Simulation summary

Q: What does LDA give for HoCoNi2B2 (space group Cmmm) (remark: 4f moments left out)?
A: The magnetic moment is 0.00 μB/formula unit.

Q: What does r2SCAN+U give for K3NiF6 (space group P21/c) (remark: the magnetic order is undecided)?
A: The total spin moment is 1.0 μB/formula unit.

Task: estimate the r2SCAN result for Ni3Pd (space group P4/nmm).
Answer: net magnetic moment per formula unit 2.50 μB

Task: estimate the rev-vdW-DF2 result for Ga3AlSe4 (space group P3m1).
Answer: magnetic moment 0.00 μB/formula unit

Task: estimate the LDA result for MnNi5In4 (space group P4/mmm) (remark: another spin order may be lower).
Answer: net moment per formula unit 3.86 μB

Task: estimate the r2SCAN result for Sr2ScSn2 (space group Cmmm).
Answer: total magnetic moment 0.00 μB per formula unit

Task: estimate the r2SCAN result for Tl2TcF6 (space group P-3m1).
Answer: total magnetic moment per formula unit 0.00 μB

Task: estimate the PBEsol result for Fe3CoNi2Ge2 (space group Fmmm) (remark: another spin order may be lower).
Answer: total magnetic moment 7.47 μB/formula unit

Q: What does PBE give for HfCuSn (space group P63mc)?
A: The total magnetic moment is 0.00 μB/formula unit.

Task: estimate the r2SCAN result for TiV4W3 (space group P-4m2).
Answer: magnetic moment per formula unit 2.53 μB

Task: estimate the r2SCAN result for PdZr2Se2S2 (space group Pm).
Answer: total magnetic moment per formula unit 0.00 μB

Task: estimate the r2SCAN+U result for Mg8Mo16O31N (space group P1).
Answer: magnetic moment 1.00 μB per formula unit